Calculations on NaW4O8 [I4/m] with r2SCAN yield a spin polarisation of the current, negative for the minority spin of 0.0 %, a lowest plasma frequency of any direction of 0.56 eV, a highest plasma frequency of any direction of 2.87 eV, a resistivity times mean free path of 46.9 10⁻¹⁶ Ω m², a resistivity times mean free path, along the best axis of 17.6 10⁻¹⁶ Ω m² and a resistivity times mean free path, along the worst axis of 277.6 10⁻¹⁶ Ω m². Calculations on Cs2KBiBr6 [P-3m1] with a fit to the RPA's screening (on r2SCAN's bands) yield an inverse range of the screening of 1.13 Å⁻¹. Calculations on cerium(IV) silicate [No. 141] with DD-r2SCANH with spin-orbit coupling yield a calculated band gap of 3.60 eV. Calculations on Sr2LaInS4 [No. 129] with HSE06 yield a calculated band gap of 0.00 eV.